| Crystal | Symmetry | Case | Method | Remark | Result |
|---|---|---|---|---|---|
| Li3La2CeS6 | C2/m | - | r2SCAN | - | effective mass of electrons along the ab-plane normal 0.60 m0; effective mass of electrons along the crystallographic a axis 0.76 m0; m_e*[010] 0.76 m0 |
| wurtzite GaP | P63mc | - | r2SCAN | - | percentage change in lattice constant a for a volume change of 1% 0.34; percent expansion of the c axis for 1% volume expansion 0.32 |
| tetragonal MgTiNi2 | P4/mmm | - | r2SCAN | - | spectral position of the reflectivity minimum 670 nm; reflectance at the dip 42 % |
| monoclinic GeSSe | Cc | - | MS1 | - | enthalpy of formation -0.31 eV atom⁻¹ |
| tetragonal Ni5CuAl2 | I4/mmm | - | r2SCAN | - | main component V_zz of the EFG tensor at Cu -3.82 ×10²¹ V/m²; Cu-site field-gradient asymmetry parameter 0.00; modulus of the copper nuclear quadrupole coupling e²Qq/h 20.3 MHz; highest NQR transition frequency for Cu 10.2 MHz; main component V_zz of the EFG tensor at Al 0.48 ×10²¹ V/m²; Al-site field-gradient asymmetry parameter 0.31 |
| monoclinic RbBS3 | P2_1/c | - | r2SCAN | - | energy above the convex hull 0.0 meV per atom; E_coh 4.00 eV atom⁻¹; density ρ 2.67 g/cc |
| orthorhombic Pt5Ag3 | Cmmm | - | EAM (force field) | - | lowest zone-center optical phonon frequency (negative if imaginary) 69.33 cm-1 |
| trigonal CaMgPd2Al2 | P-3m1 | - | r2SCAN | - | imaginary part of the interband dielectric function at 3 eV 7.4; imaginary part of the interband dielectric function at 5 eV 5.4 |
| hexagonal TiCoSi | P-62m | - | HISS | doubtful: the average over energy may be far from the value at the Fermi level itself, and can even change the other way | density of states N(E) averaged over approximately E_F ± 0.2 eV 0.347 states/eV per atom |
| trigonal BiInTeO6 | P-31c | - | r2SCAN | - | F_vib(50 K) 63 meV per atom; F_vib(100 K) 61 meV per atom; F_vib(200 K) 50 meV per atom; F_vib(298 K) 32 meV per atom; F_vib(600 K) -62 meV per atom; F_vib(1000 K) -241 meV per atom |
| FePd14Au | Amm2 | - | r2SCAN+SOC | - | orbital magnetic moment of gold with spins along the b axis 0.035 μB; orbital moment of Au for c-axis magnetisation 0.038 μB |
| tetragonal ordered ZnS0.25Se0.75 | I-42m | neutral antisite Se on the S sublattice, 32-site supercell | DD-r2SCANH | - | calculated max. energy gap near E_F 2.893 eV; calculated energy gap between occupied and unoccupied states 2.893 eV |
| hexagonal URhGa | P-62m | - | r2SCAN | - | unsigned on-site spin magnetic moment (U, w/ SOC) 1.76 μB |
| BaZn3Sn4O12 | Im-3 | - | r2SCAN | - | F_vib(50 K) 61 meV per atom; F_vib(100 K) 59 meV per atom; F_vib(200 K) 50 meV per atom; F_vib(298 K) 32 meV per atom; F_vib(600 K) -60 meV per atom; F_vib(1000 K) -237 meV per atom |
| BaCu5ZnP2 | P4/mmm | - | r2SCAN | - | average QTAIM charge of Ba 1.36 e; average QTAIM charge of Cu 0.08 e; average QTAIM charge of Zn 0.18 e; average QTAIM charge of P -0.96 e |
| LaMgPt2Ga2 | P-3m1 | - | r2SCAN | - | modulus of the magnesium nuclear quadrupole coupling e²Qq/h 2.19 MHz; highest NQR transition frequency for Mg 0.657 MHz; main component V_zz of the EFG tensor at Ga 8.67 ×10²¹ V/m²; Ga-site field-gradient asymmetry parameter 0.00; modulus of the gallium nuclear quadrupole coupling e²Qq/h 35.8 MHz; highest NQR transition frequency for Ga 17.9 MHz |
| tetragonal Hf2MnZn | P4/mmm | - | r2SCAN | - | reflectance at 450 nm 51 %; reflectance at 550 nm 51 %; reflectance at 633 nm 51 %; reflectance at 650 nm 52 % |
| monoclinic SrCrO(AsO4) | C2/c | - | r2SCAN+U | - | energy above the convex hull 63 meV per atom; density ρ 4.84 g/cc |
| CaTa2O3(PO4)2 | C2/c | at 600 K | r2SCAN | - | cubic-to-harmonic force ratio in percent at classical thermal displacements 18; percentage share of four-phonon interactions in the scattering of heat-conducting phonons 17; Wigner coherence term as a percentage of total κ_L 39 |
| trigonal IrGe4 | P3_121 | Na on the Ge site (site 2 of 3), substitution level 1/24 | HSE06 | - | substitution energy 1.37 eV |
| Ta3V2Ge3 | P63/mcm | - | r2SCAN | - | nearest-neighbour V–V distance 2.53 Å; nearest-neighbour bond length d(V–Ge) 2.60 Å; nearest-neighbour bond length d(Ta–Ge) 2.63 Å |
| orthorhombic Ni6Cu5Zn | Immm | - | r2SCAN | - | ρλ product along the least favorable axis 8.38 ×10⁻¹⁶ Ω m²; charge-current spin polarization P_j 21 % |
| Heusler Co2ZrSn | - | - | r2SCAN | - | shear modulus 88 GPa; Young's modulus 222 GPa |
| orthorhombic YNi4As | Cmmm | - | r2SCAN | - | plasma energy 4.46 eV; √⟨v_F²⟩ 3.90 ×10⁵ m/s; resistivity–mean free path product (ρλ) 10.6 ×10⁻¹⁶ Ω m²; smallest principal plasma frequency 3.85 eV; maximum plasma frequency 4.98 eV; ρ_0λ along the best axis 9.46 ×10⁻¹⁶ Ω m² |